First-principles data

monoclinic ordered Sn0.1Si0.3Ge0.6 (Cm, monoclinic) | PBEsol | ΔEf 0.04 eV/atom
Cu2CdSiSeS3 (Cm) | r2SCAN | ΔEf -0.59 eV/atom
Cd2Sn2SbP3 (C2) | r2SCAN+rVV10 with HSE06 band edges | p-type Fermi-level pinning energy relative to the valence band maximum 0.08 eV | n-type doping limit (E_CBM − EF) -0.31 eV
triclinic C24H16F4I2N2 (P-1, triclinic), uniaxial strain ε = -1.2% along [010] | rVV10 (remark: doubtful: the cells may differ in a second way, such as a distortion that only some of them made, so their differences needn't come from the stated change) | average lateral strain 0.826 %
rhombohedral InSe (0001) grown on rhombohedral Ba3P2O8 (0001) | r2SCAN+rVV10 | interface separation energy 0.22 J m⁻² | shortest distance across the interface 3.43 angstrom | interface dipole 0.40 eV
monoclinic Ag8Ir8O27 (Pm, monoclinic) | r2SCAN | ΔEf -0.59 eV/atom
tetragonal MnFe2CoPt2 (P4mm, tetragonal) | LDA (remark: doubtful: it includes the strain energy of another functional's geometry) | ΔEf -0.03 eV/atom
tetragonal Au2Se (P4/nmm, tetragonal) | r2SCAN+rVV10 | monolayer thickness between outermost atomic centers 3.03 angstrom | strain ε of the layer when freed from the bulk -0.5 % | d_interlayer (bulk) 4.42 angstrom | shortest interlayer contact 3.54 angstrom
monoclinic La6PTe3S2 (C2/m, monoclinic) | r2SCAN+rVV10 | G 37.9 GPa | Young's modulus E 96.3 GPa | Poisson's ratio ν 0.27 | density ρ 6.11 g cm⁻³ | hydrostatic bulk modulus 69.7 GPa | universal anisotropy index (5G_V/GR + KV/KR − 6) 1.8
monoclinic ordered Sn0.75Ge0.25S (Pm, monoclinic), temp. 300 K | r2SCAN+rVV10 | ω at 50% κph accumulation (100 nm grains) 53 cm^-1 | ω at 90% κph accumulation (100 nm grains) 116 cm^-1
rhombohedral ordered CdSe0.8Te0.2 (R3m, rhombohedral) | PET-MAD-S 1.6 (machine-learned potential) | bulk elastic modulus 45 GPa
triclinic C18H12O14Yb2 (P-1, triclinic) | r2SCAN+rVV10 | bulk elastic modulus 34 GPa